## TlVI3 in P6_3/mmc, double counting: following, kelvin: 600
PBEsol+DMFT at 600 K results
magnetic ions' share of the states at the poorer edge of that gap: 70 %

## MnTcI6 in R3, double counting: following, kelvin: 600
PBEsol+DMFT at 600 K results
magnetic ions' share of the states at the poorer edge of that gap: 27 %

## Sr3Fe2O5Cl2 in I4/mmm
PBEsol+DMFT at 600 K results
magnetic ions' share of the states at the poorer edge of that gap: 47 %

## Ba2MnTcO6 in Fm-3m, double counting: following, kelvin: 600
PBEsol+DMFT at 600 K results
magnetic ions' share of the states at the poorer edge of that gap: 0.0 %

## CdFeO3 in P-1, double counting: following, kelvin: 600
PBEsol+DMFT at 600 K results
magnetic ions' share of the states at the poorer edge of that gap: 44 %

## Sr2NiTaO6 in C2/c, double counting: following, kelvin: 600
PBEsol+DMFT at 600 K results
magnetic ions' share of the states at the poorer edge of that gap: 0.0 %

## RbMnS2 in C2/c, kelvin: 600
PBEsol+DMFT at 600 K results
magnetic ions' share of the states at the poorer edge of that gap: 0.0 %

## Ba2FeMoO6 in I4/mmm, double counting: following, kelvin: 600
PBEsol+DMFT at 600 K results
magnetic ions' share of the states at the poorer edge of that gap: 6 %

## CrMoO4 in I4_1md, double counting: following, kelvin: 600
PBEsol+DMFT at 600 K results
magnetic ions' share of the states at the poorer edge of that gap: 76 %